DFT results

Sr2LaIrO6 (space group P21/c) by r2SCAN meta-GGA → theoretical whole band gap of the insulating spin 3.16 eV
Sr4N2F5 (space group Immm) by r2SCAN meta-GGA → theoretical whole band gap of the insulating spin 1.53 eV
Sr6TiIr2O12 (space group C2/m) by r2SCAN meta-GGA → theoretical whole band gap of the insulating spin 1.44 eV